Computed values

compound & space group & system & theory & remark & result & expt. \\
\hline
SrIn2Te2Se2 & Cccm, orthorhombic & - & HSE06 & - & computed E_g (direct) 2.57 eV; computed band gap with SOC 2.06 eV; computed lowest direct bandgap including spin-orbit interaction 2.45 eV & - \\
BiSbO3 & C2/c, monoclinic & - & HSE06 & - & computed E_g (direct) 3.07 eV; computed band gap with SOC 2.56 eV; computed lowest direct bandgap including spin-orbit interaction 2.56 eV & - \\
Fr2CuScCl6 & Fm-3m, cubic & - & HSE06 & - & computed E_g (direct) 3.83 eV; computed band gap with SOC 3.75 eV; computed lowest direct bandgap including spin-orbit interaction 3.81 eV & - \\
Rb2TeSe2 & Cmc21, orthorhombic & - & HSE06 & - & computed E_g (direct) 1.54 eV; computed band gap with SOC 1.42 eV; computed lowest direct bandgap including spin-orbit interaction 1.49 eV & - \\
Na3BiCd2O6 & C2/m, monoclinic & - & HSE06 & - & computed E_g (direct) 2.46 eV; computed band gap with SOC 2.38 eV; computed lowest direct bandgap including spin-orbit interaction 2.47 eV & - \\
CaLaHOCl2 & P4/nmm & - & HSE06 & - & computed E_g (direct) 5.08 eV & - \\
BaCdOTe & P4/nmm, tetragonal & - & HSE06+D3 & - & computed E_g (direct) 0.51 eV; computed band gap with SOC 0.38 eV; ρ_calc 6.60 g/cc; energy relative to competing phases 243 meV atom⁻¹ & - \\
lithium zinc phosphide (LiZnP) & F-43m, cubic & - & r2SCAN & - & computed E_g (direct) 2.16 eV & - \\
zinc sulfide (ZnS) & P3m1, trigonal & - & r2SCAN & - & computed E_g (direct) 2.73 eV & ZnS (zincblende, F-43m): band gap = 3.7 eV (300 K) \\
Rb2Po & Fm-3m & - & HSE06 & - & computed E_g (direct) 2.37 eV; computed band gap with SOC 1.57 eV; computed lowest direct bandgap including spin-orbit interaction 1.76 eV & - \\
AgRuBrCl6 & P1, triclinic & - & HSE06 & - & computed E_g (direct) 1.34 eV & - \\
V2OF8 & P2/c, monoclinic & - & r²SCAN+rVV10 & - & computed E_g (direct) 2.73 eV & - \\
BaSrSi & Pnma & - & HSE06 & - & computed E_g (direct) 0.34 eV; computed band gap with SOC 0.35 eV; computed lowest direct bandgap including spin-orbit interaction 0.35 eV & - \\
K4Au2IBr & P2/m, monoclinic & - & HSE06 & - & computed E_g (direct) 3.17 eV; computed band gap with SOC 3.11 eV; computed lowest direct bandgap including spin-orbit interaction 3.11 eV & - \\
TlZnP3O9 & Pbcm, orthorhombic & - & HSE06 & - & computed E_g (direct) 5.70 eV; computed band gap with SOC 5.49 eV; computed lowest direct bandgap including spin-orbit interaction 5.49 eV & - \\
Fr2KGdF6 & P-1, triclinic & - & HSE06 & - & computed E_g (direct) 7.89 eV; computed band gap with SOC 7.71 eV & - \\
BaAgZnF7 & P21/c, monoclinic & - & HSE06 & - & computed E_g (direct) 2.72 eV & - \\
AlAs3Te6 & Pm, monoclinic & - & HSEsol & - & computed E_g (direct) 0.87 eV; computed band gap with SOC 0.39 eV; ρ_calc 6.13 g/cc; energy relative to competing phases 18 meV atom⁻¹ & - \\
Tl3P11 & Cm & - & HSE06 & - & computed E_g (direct) 1.17 eV; computed band gap with SOC 0.72 eV; computed lowest direct bandgap including spin-orbit interaction 1.04 eV & - \\
AcVO4 & I41/a, tetragonal & - & HSE06 & - & computed E_g (direct) 4.92 eV & - \\
rutile SnO2 & P42/mnm & on the r2SCAN structure & r²SCAN with spin-orbit coupling & - & computed E_g (direct) 1.77 eV & band gap = 3.5 eV (n-type electrode) \\
pyrochlore dysprosium stannate & - & - & HSE06 & 4f levels left out & computed E_g (direct) 4.54 eV & - \\
C13H14CoN2O8S2 & P-1, triclinic & - & r²SCAN+rVV10 & - & computed E_g (direct) 1.81 eV & - \\
CoSbSe & P213 & - & HSE06 & - & computed E_g (direct) 1.33 eV; computed band gap with SOC 1.15 eV & - \\